Calculated properties

formula  symmetry  theory  result
Ca2FeO4  Pnma  r2SCAN+U  volume of the unit cell 405.4 Å³; number of formula units Z 4
Sc3AsS3  I4_132  r2SCAN+rVV10  volume of the conventional unit cell (56 atoms) 1181 Å³
TiTaWRu  P4mm  optB88-vdW  unit cell volume (Z = 1) 63.85 Å³; volume per atom 15.96 Å³
AgCu2O2(SO4)2  C2/m  DFT (r2SCAN)  cell volume (Z = 2) 355.8 Å³